DFT results

[r2SCAN and HSE06] monoclinic Ca11Mn2N10 (Cm): largest thickness-shear coupling k² = 28.0 %, maximum effective transverse piezoelectric coefficient e31,f = 1.82 C/m2, largest piezoelectric energy harvesting (PEH) figure of merit = 12.0 GPa
[r²SCAN] monoclinic BaSi7N10 (Pc): largest thickness-shear coupling k² = 0.5 %, maximum effective transverse piezoelectric coefficient e31,f = 0.40 C/m2, largest piezoelectric energy harvesting (PEH) figure of merit = 1.4 GPa
[r2SCAN+rVV10 and r2SCAN] tetragonal niobium oxytribromide (P-421m): largest thickness-shear coupling k² = 0.0 %, maximum effective transverse piezoelectric coefficient e31,f = 0.02 C/m2, largest piezoelectric energy harvesting (PEH) figure of merit = 0.01 GPa
[r²SCAN] 2H-gallium phosphide: largest thickness-shear coupling k² = 0.1 %, maximum effective transverse piezoelectric coefficient e31,f = 0.07 C/m2, largest piezoelectric energy harvesting (PEH) figure of merit = 0.1 GPa